Crystal  Space group  Method  Result
RbIO4  I41/a  r2SCAN  abs(CQ) for I 8.16 MHz; highest-frequency I NQR line 2.45 MHz; principal EFG component Vzz at the O site 18.6 ×10²¹ V/m²; O-site field-gradient asymmetry parameter 0.03; abs(CQ) for O 11.5 MHz; highest-frequency O NQR line 3.45 MHz
rhombohedral S6Ti3V  No. 148  r2SCAN  abs(CQ) for S 2.81 MHz; highest-frequency S NQR line 1.53 MHz
tetragonal FeHfMgSc  No. 99  r2SCAN  abs(CQ) for Mg 1.55 MHz; highest-frequency Mg NQR line 0.464 MHz; principal EFG component Vzz at the Hf site 15.5 ×10²¹ V/m²; Hf-site field-gradient asymmetry parameter 0.00; abs(CQ) for Hf 1260 MHz; highest-frequency Hf NQR line 270 MHz
trigonal As2BaLaNi2  No. 164  r2SCAN  abs(CQ) for La 20.2 MHz; highest-frequency La NQR line 4.33 MHz; principal EFG component Vzz at the Ni site 3.54 ×10²¹ V/m²; Ni-site field-gradient asymmetry parameter 0.00; abs(CQ) for Ni 13.9 MHz; highest-frequency Ni NQR line 6.93 MHz
trigonal GeMnO6Te  No. 163  r²SCAN+U  abs(CQ) for O 6.92 MHz; highest-frequency O NQR line 1.91 MHz
LiLa2FeO6  R-3  r²SCAN+U  abs(CQ) for O 5.01 MHz; highest-frequency O NQR line 1.50 MHz
rhombohedral NbScZn17  No. 160  r2SCAN  abs(CQ) for Nb 11.9 MHz; highest-frequency Nb NQR line 1.99 MHz